## SnIn₂La (P4/mmm)
r²SCAN results
energy above the ground-state hull: 0.0 meV/atom
atomization energy per atom: 3.60 eV per atom
Fermi-level density of states: 0.49 per eV per atom
γ_band: 4.64 mJ/(mol K²)
density: 7.41 g/cm^3
energy of formation including the spin-orbit interaction: -0.605 eV per atom

## MnCu₃Se₂S₂ (C2)
r²SCAN results
energy above the ground-state hull: 40 meV/atom
atomization energy per atom: 3.65 eV per atom
Fermi-level density of states: 0.53 per eV per atom
γ_band: 10.00 mJ/(mol K²)
density: 5.01 g/cm^3

## InCa₄Ge₄ (C2/c)
r²SCAN results
energy above the ground-state hull: 5 meV/atom
atomization energy per atom: 3.61 eV per atom
Fermi-level density of states: 0.24 per eV per atom
γ_band: 5.04 mJ/(mol K²)
density: 4.26 g/cm^3

## IrWTa₂ (P4/mmm)
r²SCAN results
energy above the ground-state hull: 68 meV/atom
atomization energy per atom: 8.12 eV per atom
Fermi-level density of states: 0.57 per eV per atom
γ_band: 5.40 mJ/(mol K²)
density: 18.66 g/cm^3
energy of formation including the spin-orbit interaction: -0.375 eV per atom